[r2SCAN+D4] arsenic(II) sulfide (C2/c): ⁷⁵As nuclear quadrupole resonance (NQR) frequency = 90.8 MHz